First-principles data

Formula; Space group; Method; Magnitude of the Pa spin magnetic moment with spin-orbit coupling, excluding 4f moments [Bohr magnetons]; Total spin moment without the 4f contribution (with SOC) [μB per formula unit]
PaPr2Cs2Se6; C2/m, No. 12; r2SCAN+rVV10; 0.93; 0.95